Q: What does r2SCAN+rVV10 give for HfZrPtTe6 [Cm]?
A: The mean distance from the Te site to its 3 nearest neighbours is 2.841 Å.